First-principles data

Task: estimate the r2SCAN meta-GGA result for Al7Ga2W2 (C2/m, No. 12).
Answer: average QTAIM charge of W -3.07 e, average QTAIM charge of Ga -1.30 e and average QTAIM charge of Al 1.25 e